Simulation summary

Sb(0001) on SiC(10−10) (4H structure); r2SCAN+rVV10 with HSE06 band edges; electron barrier 1.63 eV
SnP2Se3S3 (space group No. 146); HSE06; electronic permittivity 6.80; refractive index 2.61; birefringence 0.559; reflectance below the gap 0.199; electronic polarisability 34.7 Å³ per formula unit